{"formula": "La6SiAs2Te3", "sg": "C2/m", "xc": "r²SCAN+rVV10", "remark": "metallic, and in good metals electrons carry most of the heat", "bulk over shear modulus": 1.77, "longitudinal sound speed [km/s]": 4.29, "transverse sound speed [km/s]": 2.44, "mean sound speed [km/s]": 2.71, "Debye temperature [K]": 254, "minimum lattice thermal conductivity [W/(m K)]": 0.51}
{"formula": "orthorhombic SrCaZnSb2", "sg": "Cmc2_1", "xc": "HSE06", "computed least direct gap [eV]": 0.91, "computed band gap with spin-orbit coupling [eV]": 0.42, "computed least direct gap with spin-orbit coupling [eV]": 0.74}
{"formula": "tetragonal V3W", "sg": "P4/mmm", "xc": "r2SCAN", "field gradient Vzz (W) [×10²¹ V/m²]": -3.84, "field gradient's asymmetry (W)": 0.15}
{"formula": "tetragonal TiVMoZn", "sg": "P4mm", "xc": "r2SCAN", "reflectance (450 nm) [%]": 56, "reflectance (550 nm) [%]": 58, "reflectance (633 nm) [%]": 60, "reflectance (650 nm) [%]": 59}